First-principles data

We ran r2SCAN on ZrRhIrPt (space group Pmmm, no. 47) and found that its λ at the reflectance dip is 600 nm and its reflectivity at the bottom of the spectral dip is 47 %.

We ran r2SCAN on SrCo2Ge2 (space group I4/mmm, no. 139) and found that its main component Vzz of the EFG tensor at Sr is -3.49 ×10²¹ V/m², its EFG asymmetry parameter η at the Sr site is 0.20, its absolute value of the nuclear quadrupole coupling constant of strontium is 25.8 MHz, its highest pure quadrupole resonance frequency of strontium is 4.28 MHz, its main component Vzz of the EFG tensor at Co is 2.15 ×10²¹ V/m² and its EFG asymmetry parameter η at the Co site is 0.20.

When Hf3ZrO8 (space group P1) is calculated with r2SCAN, the maximum e33 over all directions is 1.40 C/m², the maximum longitudinal piezoelectric strain coefficient is 3.1 pC/N, the largest shear piezoelectric strain coefficient is 7.1 pC/N, the absolute hydrostatic piezoelectric constant dh is 7.2 pC/N, the maximum longitudinal piezoelectric voltage coefficient is 16.0 mV m/N and the highest electromechanical coupling constant K² (thickness mode) is 2.7 %.

When Y3Ni2Ga9 (space group Immm, no. 71) is calculated with r2SCAN, the magnetic moment per atom is 0.00 μ_B/atom.